r²SCAN+rVV10 predicts that W-terminated WC(0001) with a Co(0001) overlayer (remark: this method failed its lab check) has a work of separation of 5.11 J/m², a work of adhesion (at most twice the metal's surface energy) of 5.10 J/m² and a contact angle of 0 degrees.
DFT (r2SCAN) gives tetragonal BaGd2Sc2O7 in P4_2/mnm, tetragonal (at T = 600 K) a lattice thermal conductivity of 2.1 W/(m K), an isotopically pure lattice thermal conductivity of 2.1 W/(m K), a lattice thermal conductivity in 100 nm grains of 1.8 W/(m K), a lattice thermal diffusivity of 0.75 mm²/s, an isochoric heat capacity of 2.83 MJ/(m³ K) and a heat capacity weighted anharmonic linewidth percent of frequency of 6.6.
r²SCAN+rVV10 predicts that tetragonal K2RaSnPo4 in I-42m, tetragonal has a field gradient Vzz (K) of -1.41 ×10²¹ V/m², a field gradient's asymmetry (K) of 0.47, a quadrupole coupling size (K) of 2.05 MHz, a highest NQR line (K) of 1.06 MHz, a field gradient Vzz (Ra) of -15.6 ×10²¹ V/m² and a field gradient's asymmetry (Ra) of 0.00.
DFT-PBEsol gives monoclinic ordered Cs0.5K0.5IO3 in Pm, monoclinic ((001) biaxial strain, ε = +1.5%) a calculated smallest direct gap of 2.554 eV.
DFT-PBEsol predicts that Nb4Mo3Pt in Pmmm (+1.5% biaxial strain in the (001) plane) (remark: without LO-TO splitting) has a highest zone-center phonon frequency of 248 cm⁻¹.
hybrid DFT (HSE06) predicts that orthorhombic RaZn2Si2O7 in Cmcm, orthorhombic has a calculated band gap of 5.00 eV.
DFT (r2SCAN) predicts that the (10-11) surface of CaPt5 in P6/mmm (ending in half a plane of Pt over Pt and Pt and, on the other side, ending in half a plane of Pt over CaPt2) has a mean surface energy of 1.79 J/m² and a mean tensile surface stress averaged over directions of 1.7 N/m.
HSE06+D3(BJ) gives triclinic C4H5NO4S in P-1, triclinic a calculated band gap of 4.99 eV.
r²SCAN+U predicts that tetragonal Mg6ZnMnO8 in P4/mmm, tetragonal (at T = 600 K) has a lattice thermal conductivity (a) of 9.6 W/(m K), a lattice thermal conductivity (b) of 9.6 W/(m K) and a lattice thermal conductivity (c) of 9.8 W/(m K).
hybrid DFT (HSE06) gives BaPo in Fm-3m a calculated least direct gap of 2.54 eV, a calculated band gap with spin-orbit coupling of 1.26 eV and a calculated least direct gap with spin-orbit coupling of 1.80 eV.
DFT (r2SCAN) predicts that tetragonal RhPtAg in P4/nmm, tetragonal has a reflectance (450 nm) of 66 %, a reflectance (550 nm) of 75 %, a reflectance (633 nm) of 74 % and a reflectance (650 nm) of 75 %.
r²SCAN, against HSE06's band edges gives a P dopant on a Se site in cubic ordered ZnSe0.875S0.125 in F-43m, cubic a defect's donor level, below the conduction-band bottom of 2.25 eV, a defect's acceptor level, above the valence-band top of 0.26 eV and a defect's deepest level, from the nearer band edge of 0.26 eV.
PET-OMAD-S (machine-learned potential) gives Ta5Au in C2/m a lowest optical phonon at the zone centre (negative if imaginary) of 83.43 cm⁻¹.
DFT (r2SCAN) gives orthorhombic Zr3MnN in Cmcm, orthorhombic an elastic constant (C11) of 261 GPa, an elastic constant (C12) of 77.1 GPa, an elastic constant (C13) of 61.7 GPa, an elastic constant (C22) of 191 GPa, an elastic constant (C23) of 76.5 GPa and an elastic constant (C33) of 204 GPa.
r²SCAN shifted to the HSE06 gap gives orthorhombic AgNbO3 in Pbcm, orthorhombic an onset of direct absorption at 1 per μm of 3.24 eV, a calculated onset above band gap of 0.09 eV, an onset of direct absorption at 10 per μm of 3.79 eV, a direct absorption at 589 nm of 0.00 per μm and an efficiency of an ideal solar cell 0.5 μm thick by direct absorption of 2.5 %.
DFT (r2SCAN) predicts that tetragonal Ba3YIn2O4 in P-42_1m, tetragonal has a formation energy of -2.44 eV per atom.
r²SCAN+rVV10 predicts that rhombohedral Sb8Te9 in R-3m, rhombohedral has a density of 6.37 g/cm³, an energy above competing phases of -2 meV/atom, a cohesive energy of 2.76 eV/atom and a states at Fermi level of 0.01 per eV per atom.
DFT (r2SCAN) predicts that orthorhombic CuGaSeS in I2_12_12_1, orthorhombic has a mean Bader charge (Cu) of 0.48 e, a mean Bader charge (Ga) of 1.18 e, a mean Bader charge (Se) of -0.75 e and a mean Bader charge (S) of -0.91 e.
DFT (r2SCAN) predicts that orthorhombic La2Rh2Al in Cmce, orthorhombic has a bulk modulus of 82 GPa.
DFT (r2SCAN) predicts that rhombohedral BaPd2PtIn4 in R-3m, rhombohedral has an electrons per atom (filled shells, In 5s) of 1.2, a band centre from the Fermi level (filled shells, In 5s) of -5.70 eV, an electrons per atom (filled shells, In 5p) of 2.2 and a band centre from the Fermi level (filled shells, In 5p) of -3.14 eV.
DFT (r2SCAN) predicts that TiNb5Rh6 in Immm has an electrons per atom (filled shells, Ti 3d) of 2.7, a band centre from the Fermi level (filled shells, Ti 3d) of -3.00 eV, an electrons per atom (filled shells, Nb 4d) of 4.1, a band centre from the Fermi level (filled shells, Nb 4d) of -2.82 eV, an electrons per atom (filled shells, Rh 4d) of 8.2 and a band centre from the Fermi level (filled shells, Rh 4d) of -3.44 eV.
r²SCAN+rVV10 and r²SCAN gives monoclinic Ta3SBr7 in Cm, monoclinic a mean longitudinal polar phonon of 20 meV.
r²SCAN+rVV10 gives monoclinic K2PmDySe4 in P2/m, monoclinic a mean Bader basin volume (K) of 21.3 Å³, a mean Bader basin volume (Pm) of 19.2 Å³, a mean Bader basin volume (Dy) of 16.7 Å³ and a mean Bader basin volume (Se) of 38.8 Å³.
DFT (r2SCAN) predicts that Ca2Cu2Sn in Immm has a states at the Fermi level per eV per atom of its element (Ca 3d) of 0.30, a states at the Fermi level per eV per atom of its element (Cu 3d) of 0.047, a states at the Fermi level per eV per atom of its element (Sn 5s) of 0.022 and a states at the Fermi level per eV per atom of its element (Sn 5p) of 0.20.